DFT results

| Formula | Symmetry | Theory | ⟨m_h*⟩ [m0] |
|---|---|---|---|
| NbCdO3Cl | No. 62 | r2SCAN+rVV10, averaged at 300 K | 8.38 |